| Compound | Functional | Unit-cell volume [Å³] | Number of atoms in the cell |
|---|---|---|---|
| α-quartz O2Si | MACE-MPA-0 (machine-learned potential) | 120.4 | 9 |